Computed values

At the r2SCAN level, SrAlH₅ [Pbcm] (at 600 kelvin) shows a lattice thermal conductivity κL in the a direction of 1.8 W/m-K, a κL along b of 2.4 W/m-K and a LTC along the c-axis of 3.0 W/m-K.

At the r2SCAN level, CaMg₃O₄ [Pmmm] (at 600 kelvin) shows a lattice component of thermal conductivity (κl) of 5.0 W/m-K, an isotope-pure lattice thermal conductivity (LTC) of 5.1 W/m-K, a lattice thermal conductivity at a grain size of 100 nm of 4.0 W/m-K, a thermal diffusivity due to phonons of 1.4 mm²/s, a ρc_v of 3.68 MJ/(m³ K) and a specific-heat-weighted anharmonic phonon linewidth in percent of frequency of 7.5.

At the r²SCAN+U level, Sr2Co(SeO3)3 [P-1] (at 300 K) shows a lattice thermal conductivity κL in the a direction of 1.2 W/m-K, a κL along b of 1.2 W/m-K and a LTC along the c-axis of 1.5 W/m-K.

According to r2SCAN, Nd3RuO7 [Amm2] (at 300 K) has a lattice component of thermal conductivity (κl) of 1.8 W/m-K, an isotope-pure lattice thermal conductivity (LTC) of 1.9 W/m-K, a lattice thermal conductivity at a grain size of 100 nm of 1.5 W/m-K, a thermal diffusivity due to phonons of 0.77 mm²/s, a ρc_v of 2.38 MJ/(m³ K) and a specific-heat-weighted anharmonic phonon linewidth in percent of frequency of 6.0.

At the r²SCAN+rVV10 level, spinel Lu₂CdSe₄ (at 600 kelvin) shows a lattice component of thermal conductivity (κl) of 1.8 W/m-K, an isotope-pure lattice thermal conductivity (LTC) of 1.8 W/m-K, a lattice thermal conductivity at a grain size of 100 nm of 1.1 W/m-K, a thermal diffusivity due to phonons of 1.2 mm²/s, a ρc_v of 1.51 MJ/(m³ K) and a specific-heat-weighted anharmonic phonon linewidth in percent of frequency of 3.8.

At the r2SCAN level, BiRhO₃ [R3c] (at 300 kelvin) shows a lattice component of thermal conductivity (κl) of 9.9 W/m-K, an isotope-pure lattice thermal conductivity (LTC) of 9.9 W/m-K, a lattice thermal conductivity at a grain size of 100 nm of 5.3 W/m-K, a thermal diffusivity due to phonons of 3.7 mm²/s, a ρc_v of 2.69 MJ/(m³ K) and a specific-heat-weighted anharmonic phonon linewidth in percent of frequency of 2.0.

At the r2SCAN level, Zn₃BeS₄ [P-43m] (at 300 kelvin) shows a lattice component of thermal conductivity (κl) of 18 W/m-K, an isotope-pure lattice thermal conductivity (LTC) of 19 W/m-K, a lattice thermal conductivity at a grain size of 100 nm of 7.2 W/m-K, a thermal diffusivity due to phonons of 9.1 mm²/s, a ρc_v of 1.97 MJ/(m³ K) and a specific-heat-weighted anharmonic phonon linewidth in percent of frequency of 0.83.

At the r2SCAN level, LaZnPO [R-3m] (at 300 K) shows a lattice component of thermal conductivity (κl) of 9.0 W/m-K, an isotope-pure lattice thermal conductivity (LTC) of 9.2 W/m-K, a lattice thermal conductivity at a grain size of 100 nm of 4.8 W/m-K, a thermal diffusivity due to phonons of 4.5 mm²/s, a ρc_v of 2.01 MJ/(m³ K) and a specific-heat-weighted anharmonic phonon linewidth in percent of frequency of 2.3.

At the r2SCAN level, Sr4Ru4O11 [P1] (at 300 K) shows a lattice thermal conductivity κL in the a direction of 1.7 W/m-K, a κL along b of 1.8 W/m-K and a LTC along the c-axis of 1.6 W/m-K.

According to r2SCAN, MgScInS4 [Imma] (at 300 K) has a lattice thermal conductivity κL in the a direction of 8.9 W/m-K, a κL along b of 8.8 W/m-K and a LTC along the c-axis of 8.5 W/m-K.

According to r2SCAN, GdCuS2 [P21/c] (at 300 K) has a lattice thermal conductivity κL in the a direction of 1.8 W/m-K, a κL along b of 2.1 W/m-K and a LTC along the c-axis of 1.8 W/m-K.

According to r2SCAN, BaSr₂In₆O₁₂ [P-6] (at 600 kelvin) has a lattice thermal conductivity κL in the a direction of 2.0 W/m-K, a κL along b of 2.0 W/m-K and a LTC along the c-axis of 3.9 W/m-K.

According to r2SCAN, DyBi₂O₄Br [P4/mmm] (at 300 kelvin) has a lattice thermal conductivity κL in the a direction of 9.8 W/m-K, a κL along b of 9.8 W/m-K and a LTC along the c-axis of 1.5 W/m-K.

At the r2SCAN level, MgSiAsP [I2₁2₁2₁] (at 300 kelvin) shows a lattice thermal conductivity κL in the a direction of 18 W/m-K, a κL along b of 19 W/m-K and a LTC along the c-axis of 16 W/m-K.

At the r2SCAN level, InGa₇As₈ [F-43m] (at 300 kelvin) shows a lattice component of thermal conductivity (κl) of 25 W/m-K, an isotope-pure lattice thermal conductivity (LTC) of 25 W/m-K, a lattice thermal conductivity at a grain size of 100 nm of 9.6 W/m-K, a thermal diffusivity due to phonons of 15 mm²/s, a ρc_v of 1.65 MJ/(m³ K) and a specific-heat-weighted anharmonic phonon linewidth in percent of frequency of 0.54.

According to r²SCAN+rVV10, CsHo₂Ag₃Te₅ [Cmcm] (at 300 kelvin) has a lattice thermal conductivity κL in the a direction of 0.94 W/m-K, a κL along b of 0.56 W/m-K and a LTC along the c-axis of 0.69 W/m-K.

At the r2SCAN level, SrMgSi [Pnma] (at 600 kelvin) shows a lattice thermal conductivity κL in the a direction of 1.8 W/m-K, a κL along b of 2.3 W/m-K and a LTC along the c-axis of 1.4 W/m-K.

According to r²SCAN+U, SrFe(PO₄)F₂ [P2₁/c] (at 300 kelvin) has a lattice component of thermal conductivity (κl) of 1.3 W/m-K, an isotope-pure lattice thermal conductivity (LTC) of 1.3 W/m-K, a lattice thermal conductivity at a grain size of 100 nm of 1.2 W/m-K, a thermal diffusivity due to phonons of 0.53 mm²/s, a ρc_v of 2.49 MJ/(m³ K) and a specific-heat-weighted anharmonic phonon linewidth in percent of frequency of 3.6.

According to r2SCAN, Zr₂S [Pnnm] (at 600 kelvin) (remark: metallic, and in good metals electrons carry most of the heat; by PBEsol, their part is 6.1 W/(m K) at 300 K; the lattice part leaves out scattering by electrons, so may be too high) has a lattice component of thermal conductivity (κl) of 3.8 W/m-K, an isotope-pure lattice thermal conductivity (LTC) of 3.9 W/m-K, a lattice thermal conductivity at a grain size of 100 nm of 2.8 W/m-K, a thermal diffusivity due to phonons of 1.8 mm²/s, a ρc_v of 2.17 MJ/(m³ K) and a specific-heat-weighted anharmonic phonon linewidth in percent of frequency of 1.5.

At the r2SCAN level, Ta2O5 [Pmmn] (at 600 K) shows a lattice thermal conductivity κL in the a direction of 4.9 W/m-K, a κL along b of 2.7 W/m-K and a LTC along the c-axis of 8.7 W/m-K.

At the r2SCAN level, Na₂CoS₂ [Ibam] (at 300 kelvin) shows a lattice thermal conductivity κL in the a direction of 2.0 W/m-K, a κL along b of 1.4 W/m-K and a LTC along the c-axis of 1.8 W/m-K.

According to r²SCAN+rVV10, In₃AlSb₄ [I-42m] (at 300 kelvin) has a lattice component of thermal conductivity (κl) of 11 W/m-K, an isotope-pure lattice thermal conductivity (LTC) of 11 W/m-K, a lattice thermal conductivity at a grain size of 100 nm of 3.8 W/m-K, a thermal diffusivity due to phonons of 9.4 mm²/s, a ρc_v of 1.19 MJ/(m³ K) and a specific-heat-weighted anharmonic phonon linewidth in percent of frequency of 0.81.

According to r2SCAN, CuZn₂AlSe₄ [I-42m] (at 300 kelvin) has a lattice component of thermal conductivity (κl) of 8.4 W/m-K, an isotope-pure lattice thermal conductivity (LTC) of 8.5 W/m-K, a lattice thermal conductivity at a grain size of 100 nm of 3.7 W/m-K, a thermal diffusivity due to phonons of 4.8 mm²/s, a ρc_v of 1.74 MJ/(m³ K) and a specific-heat-weighted anharmonic phonon linewidth in percent of frequency of 1.4.

According to r2SCAN, Sr₂TiO(PO₄)₂ [Cc] (at 600 kelvin) has a lattice component of thermal conductivity (κl) of 1.5 W/m-K, an isotope-pure lattice thermal conductivity (LTC) of 1.5 W/m-K, a lattice thermal conductivity at a grain size of 100 nm of 1.5 W/m-K, a thermal diffusivity due to phonons of 0.51 mm²/s, a ρc_v of 2.99 MJ/(m³ K) and a specific-heat-weighted anharmonic phonon linewidth in percent of frequency of 6.1.